First-principles data

rhombohedral Bi (R-3m), +3% uniaxial strain along [1-100], other dimensions held; DFT-LDA; lowest Γ-point phonon frequency excluding acoustic modes (imaginary reported as negative) 54.73 cm-1
rutile ruthenium dioxide, biaxially strained by -2.25% in the (001) plane; DFT (r2SCAN); lowest Γ-point phonon frequency excluding acoustic modes (imaginary reported as negative) 168.8 cm-1
MgZn3Ga (P21/m); DFT (r2SCAN); C44 30.2 GPa; C66 31.6 GPa; C15 -13.5 GPa; C35 -14.3 GPa
orthorhombic BaGa2O3S (No. 44), n-type conduction; HSE06 with spin–orbit coupling; peak relaxation-time-normalized power factor at 300 K 2.4 ×10¹⁰ W/(m K² s); peak relaxation-time-normalized power factor at 600 K 6.6 ×10¹⁰ W/(m K² s); peak relaxation-time-normalized power factor at 900 K 12 ×10¹⁰ W/(m K² s)
monoclinic Li2BaMo2O8 (No. 15); DFT (r2SCAN); theoretical band gap 4.8 eV
monoclinic Ag2Au6Zn3 (No. 12); DFT (r2SCAN); intraband plasma frequency 7.27 eV; RMS Fermi velocity 11.5 ×10⁵ m/s; ρ0 × λ 11.2 ×10⁻¹⁶ Ω m²; plasma frequency along the direction where it is lowest 6.68 eV; highest plasma frequency ωp in any direction 7.95 eV; resistivity × MFP along the best axis 9.46 ×10⁻¹⁶ Ω m²
tetragonal HfAsP (No. 129); PET-MAD-S 1.6 (machine-learned potential); lowest Γ-point phonon frequency excluding acoustic modes (imaginary reported as negative) 74.17 cm-1
tetragonal Sr2Ir3InGa4 (No. 115); DFT (r2SCAN); free-carrier plasma energy without interband screening 3.92 eV; minimum unscreened plasma energy over polarizations 2.29 eV; lowest plasmon energy 13.53 eV; quasi-static Q_LSPR (−ε1/ε2) at 633 nm 0.28; solar absorptivity of the opaque material 37 %; luminous transmittance T_lum for a 10 nm thin film 26 %
rhombohedral Mg3WO6 (No. 148); DFT (r2SCAN); electron DOS effective mass 12 m_e; electron effective density of states (Nc) at 300 K 1.1e+21 per cm³; energy distance from the lowest conduction band to the next 0.00 eV; effective mass of holes 7.1 m_e; density of states effective mass of holes 11 m_e; effective DOS Nv (T = 300 K) 8.8e+20 per cm³
rhombohedral Sr3CuAg2As3 (No. 155), biaxially strained by -3% in the (10-10) plane; PET-OMAD-S (machine-learned potential) (remark: without LO-TO splitting); highest-frequency Γ mode without LO–TO splitting 241 cm-1
monoclinic Na2CoPdO4 (No. 10); r2SCAN+U; energy above the convex hull 87 meV per atom; volumetric mass density 5.46 g cm⁻³
monoclinic La4AuO7 (No. 12); DFT (r2SCAN) (remark: has imaginary modes); minimum phonon frequency (negative if imaginary) -273 cm-1
tetragonal Ag5Au4Zn4 (No. 87); DFT (r2SCAN); N(EF) with SOC 0.25 per eV per atom
MgTe (R3m), at 300 K; r2SCAN+rVV10; grain-interior phonon thermal conductivity parallel to a at 100 nm grain size 5.4 W m⁻¹ K⁻¹; intragranular κ_lat along the b axis (grain size 100 nm) 5.4 W m⁻¹ K⁻¹; κL ∥ c (within one 100 nm grain) 4.9 W m⁻¹ K⁻¹
cubic TaIrGe (No. 215); MACE-MPA-0 (machine-learned potential); arithmetic mean of the Voigt and Reuss shear moduli 51.87 GPa; E_Hill 141.1 GPa; c11 233.5 GPa; c12 135.0 GPa; c44 53.67 GPa; highest zone-center phonon frequency of the computed cell 173.2 cm-1
orthorhombic RbKZnH4 (No. 63); DFT (r2SCAN); E_f -0.3 eV per atom